Laboratory data

formula, source, unit-cell volume [Å³]
"UIn3 (AuCu3 type, Pm-3m, Z = 1, given as U-U distance)", lab-measured, 97.97